La3ReO8 (#63) by MACE-MPA-0+D3(BJ) (machine-learned potential) → cell volume (Z = 4) 676.2 Å³
Co8Sn (#139) by DFT (PBEsol) → volume of the unit cell (Z = 2) 203.4 Å³, volume per atom 11.30 Å³
FeAs2 (Pnnm) by DFT (PBEsol) → conventional cell volume 88.22 Å³, number of formula units Z 2
LuSb2O4Cl (#123) by MACE-MPA-0 (machine-learned potential) → unit cell volume (8 atoms) 121.8 Å³
ScTa6Nb2 (#164) by PET-OMat-S (machine-learned potential) → volume of the unit cell 168.8 Å³, number of formula units Z 1
SbTeSe (#12) by DFT (r2SCAN) → volume of the unit cell 380.6 Å³, number of formula units Z 4
Hg12Sn (#204) by r2SCAN+rVV10 → cell volume 644.5 Å³, number of formula units Z 2
Ca5Ga4Sn (P4/mmm) by PET-OMat-S (machine-learned potential) (remark: doubtful: it relaxed to a cell whose proportions differ from the given one's by over 8%) → unit cell volume (10 atoms) 255.9 Å³
Sr3B2O6 (#167) by MACE-MPA-0 (machine-learned potential) → unit cell volume (hexagonal axes, 66 atoms) 931.5 Å³
AuCuGa2O4 (P-6m2) by mBEEF (remark: doubtful: the cell isn't fully relaxed) → cell volume V (Z = 1) 92.17 Å³
TlKF2 (#166) by DFT (r2SCAN) → unit cell volume (hexagonal axes) 241.0 Å³, number of formula units Z 3
Pd2Cu3 (#166) by EAM (force field) → cell volume (hexagonal axes) 199.3 Å³, number of formula units Z 3